Simulation summary

SevenNet-l3i5 (machine-learned potential) gives Hg2STe (R3m) a unit cell volume (hexagonal axes) of 383.5 Å³, a number of formula units Z of 3 and a volume per atom of 31.96 Å³.
r²SCAN predicts that CaTi2O5 (Pmmn) has a unit cell volume (16 atoms) of 205.1 Å³.
r2SCANh gives TiO2 (R3) a volume of the unit cell (hexagonal axes, 36 atoms) of 334.1 Å³.
PBE gives PbZnTe2 (I4/mcm) a volume of the unit cell (Z = 4) of 470.0 Å³.
r²SCAN gives Ho3Pd8Sb4 (Pm-3m) a unit-cell volume of 290.7 Å³ and a number of atoms in the cell of 15.
PBEsol predicts that Ta4Pd3Au (Pm) has a cell volume V (8 atoms) of 131.9 Å³.
r²SCAN predicts that Sc2SbSe (Pmmn) has a volume of the conventional unit cell (Z = 2) of 187.0 Å³.
r2SCAN+rVV10 gives Zn3In3GaAs4Te3 (R3) a volume of the unit cell (hexagonal axes, 42 atoms) of 1142 Å³.
PET-MAD-S 1.6+D3(BJ) (machine-learned potential) gives C6Al2Cl10N2Te4 (P-1) a unit cell volume (Z = 1) of 598.3 Å³ and a volume per atom of 24.93 Å³.
OFR2 predicts that V3Ta5 (P4/mmm) has a unit cell volume (8 atoms) of 128.6 Å³.
PBEsol gives La2Rh (R-3m) (remark: doubtful: it relaxed to a cell whose proportions differ from the given one's by over 8%) a conventional cell volume (hexagonal axes, 9 atoms) of 264.3 Å³.
r²SCAN gives FeCo5 (P-62m) a unit cell volume (Z = 1) of 65.21 Å³.
HSE06+D3 predicts that InGe2Se (P-3m1) has a unit cell volume (8 atoms) of 202.2 Å³.
PBEsol gives Zn3InAlO6 (R3m) a volume of the unit cell (hexagonal axes) of 379.2 Å³ and a number of atoms in the cell of 33.
r2SCAN+U gives Rb2BiCu3F12 (C2/m) a unit cell volume of 541.8 Å³ and a number of atoms in the cell of 36.
SCAN predicts that Sc2GaAlN4 (I-4) has a unit cell volume of 201.5 Å³ and a number of formula units Z of 2.